Simulation summary

crystal & symmetry & case & functional & remark & CBM effective mass [mₑ] \\
\hline
C30H24CdN4O8 & P-1 & - & r2SCAN+rVV10 & - & 7.60 \\
In2PbBr2I2 & C2/m & - & DFT (PBEsol) & - & 0.44 \\
Sr2TiPbO6 & R3 & same cell size and shape as Sr2ZrPbO6 & hybrid DFT (HSE06) & - & 0.48 \\
La4O4Se3 & Amm2 & - & DFT (r2SCAN) & - & 0.30 \\
K3PrTb2Se6 & C2/m & - & r2SCAN+rVV10 & - & 0.53 \\
Cs2AgRhBr6 & Fm-3m & - & r2SCAN+rVV10 & - & 0.35 \\
Zr2TiS3Se3 & R3 & - & rVV10 & doubtful: the gap is so narrow that the bands may be inverted & 0.66 \\
SrMg3SiN4 & Cm & - & DFT (r2SCAN) & - & 0.33 \\
Cu(BF4)F & C2/c & - & DFT (r2SCAN) & - & 18.00 \\
Ga2P2SnO8 & P-3 & - & r2SCAN+rVV10 & - & 1.21 \\
BaPb2Te3 & Immm & - & r2SCAN+rVV10 & - & 0.19 \\
NaRaH3 & Pm-3m & - & DFT (r2SCAN) & - & 0.35 \\
K3NaPt2O6 & C2/m & - & DFT (r2SCAN) & - & 2.60 \\
Ag3AuHg2O8 & P-1 & - & DFT (r2SCAN) & - & 2.90 \\
Mg2CuAlS4 & I-42m & - & DFT (r2SCAN) & - & 0.25 \\
C4H10N2S4 & P21/c & - & r2SCAN+D4 & - & 1.33 \\